Simulation summary

r2SCAN0 gives Ti<sub>2</sub>GeC MAX phase a Debye temperature of 650 K. Experiment gives it a Debye temperature of 728 K (211 MAX phase, from elastic constants).